Simulation summary

According to r²SCAN, harmonic, Sn3Hf5 [P63/mcm, no. 193] has a vibrational entropy S_vib at 298 K (r2SCAN) of 320.0 J/(mol K), a max. phonon frequency at q = 0 (r2SCAN, without NAC) of 228 cm⁻¹, a most negative vibrational frequency with the r2SCAN meta-GGA (0 if all frequencies are real) of 0 cm⁻¹, a softest optical mode frequency at the Γ point (r2SCAN, negative for an unstable mode) of 59 cm⁻¹, an avg. phonon freq. (DFT, r2SCAN) of 126 cm⁻¹ and an E_ZPE (r2SCAN) of 23.4 meV atom⁻¹.
At the harmonic phonons (r²SCAN, with PBEsol+U's Born charges) level, FeBiLi4Te2O12 [P1, no. 1] shows a vibrational entropy S_vib at 298 K (r2SCAN) of 344 J/(mol K), an isochoric heat capacity at 298 K from r2SCAN harmonic lattice dynamics of 372 J/(mol K), a max. phonon frequency at q = 0 (r2SCAN, without NAC) of 745 cm⁻¹, a most negative vibrational frequency with the r2SCAN meta-GGA (0 if all frequencies are real) of 0 cm⁻¹, a softest optical mode frequency at the Γ point (r2SCAN, negative for an unstable mode) of 91 cm⁻¹ and an avg. phonon freq. (DFT, r2SCAN) of 380 cm⁻¹.
At the r²SCAN, harmonic level, HfY2N3 [Immm, no. 71] shows a vibrational entropy S_vib at 298 K (r2SCAN) of 126.0 J/(mol K), a max. phonon frequency at q = 0 (r2SCAN, without NAC) of 524 cm⁻¹, a most negative vibrational frequency with the r2SCAN meta-GGA (0 if all frequencies are real) of 0 cm⁻¹, a softest optical mode frequency at the Γ point (r2SCAN, negative for an unstable mode) of 124 cm⁻¹, an avg. phonon freq. (DFT, r2SCAN) of 312 cm⁻¹ and an E_ZPE (r2SCAN) of 58.0 meV atom⁻¹.
According to r²SCAN, harmonic, GaGe2Sb [I-42d, no. 122] has a vibrational entropy S_vib at 298 K (r2SCAN) of 142.0 J/(mol K), a max. phonon frequency at q = 0 (r2SCAN, without NAC) of 275 cm⁻¹, a most negative vibrational frequency with the r2SCAN meta-GGA (0 if all frequencies are real) of 0 cm⁻¹, a softest optical mode frequency at the Γ point (r2SCAN, negative for an unstable mode) of 65 cm⁻¹, an avg. phonon freq. (DFT, r2SCAN) of 161 cm⁻¹ and an E_ZPE (r2SCAN) of 29.9 meV atom⁻¹.